Crystal	Space group	Method	Result
SrScCuTe3	Cmcm	DFT-PBEsol	cell volume (24 atoms) 641.9 Å³; volume per atom 26.75 Å³
InGa2B2N5	I-4m2	PET-MAD-S 1.6 (machine-learned potential)	unit cell volume 191.4 Å³; number of atoms in the cell 20; volume per atom 9.572 Å³
Sc8B8N3Cl	P-3m1	DFT (r2SCAN)	volume of the conventional unit cell 465.6 Å³; number of atoms in the cell 40
TaPt2S3Se3	P3m1	rVV10	unit cell volume (9 atoms) 191.1 Å³
HfZrTiN3	P2/m	DFT (r2SCAN)	unit-cell volume 132.9 Å³; number of atoms in the cell 12; volume per atom 11.07 Å³
MnCo6Ga6	Immm	PET-OMat-S (machine-learned potential)	conventional cell volume 340.8 Å³; number of atoms in the cell 26
CsKSb2SSe3	P1	LAK	unit cell volume 299.2 Å³; number of formula units Z 1
YScAlN3	P3m1	PET-OMat-S (machine-learned potential)	volume of the unit cell (Z = 1) 69.20 Å³
Sr2SbI	R-3m	r2SCAN+rVV10	cell volume V (hexagonal axes) 473.0 Å³; number of atoms in the cell 12
MgAg2SiTe4	I-42m	DFT (r2SCAN)	unit cell volume (16 atoms) 501.1 Å³
Pt3Pd2	P-3m1	MS0	cell volume (Z = 1) 73.09 Å³; volume per atom 14.62 Å³
ZrNbGe	I4/mmm	DFT (r2SCAN)	cell volume 223.4 Å³; number of formula units Z 4
Ag3Cl2Br	Immm	PET-OMat-S (machine-learned potential)	unit cell volume 275.6 Å³; number of atoms in the cell 12
CsAcMgTe3	Cmcm	DFT-PBEsol	volume of the conventional unit cell (24 atoms) 986.4 Å³
NaPbIrH6	F-43m	DFT-PBEsol	unit cell volume (36 atoms) 400.7 Å³
Al3BNP3	Cm	DFT (r2SCAN)	cell volume (Z = 2) 250.1 Å³
Ir4YBiO12	C2/m	DFT (r2SCAN)	unit cell volume (Z = 2) 452.6 Å³
chalcopyrite zinc germanium arsenide	I-42d	TM	unit cell volume (16 atoms) 355.5 Å³; volume per atom 22.22 Å³
Ga2AlIn2As5	R3m	HISS	volume of the unit cell (hexagonal axes, 30 atoms) 738.3 Å³
Pb2SnS3	Immm	DFT (r2SCAN)	conventional cell volume 311.7 Å³; number of atoms in the cell 12
MnNbF6	Fm-3m	r2SCAN+U	cell volume 547.8 Å³; number of formula units Z 4; volume per atom 17.12 Å³
RbKPd	Pnma	DFT-PBE	unit cell volume (12 atoms) 471.0 Å³; volume per atom 39.25 Å³
ScAgIn	Amm2	SOGGA	volume of the unit cell (Z = 2) 120.1 Å³
HfNbCN	I4_1md	DFT-PBEsol	volume of the conventional unit cell 180.7 Å³; number of formula units Z 4